| formula | symmetry | theory | saturation magnetisation μ_0M_s [T] | energy advantage of parallel spin alignment over the best alternative arrangement [meV per magnetic atom] |
|---|---|---|---|---|
| CoCrO₅P | C2/c, no. 15 | r²SCAN+U | 0.00 | -17.1 |